We ran HSE06+D3(BJ) on AsSe$_2$ [C2/m, #12] and found that its calculated E$_g$^dir is 1.429 eV. When Ca2AlSi2 [Immm] is calculated with r2SCAN, the d$_{NN}$(Si–Si) is 2.43 angstrom, the distance between the nearest aluminum and silicon atoms is 2.63 angstrom and the distance between the nearest calcium and silicon atoms is 3.08 angstrom.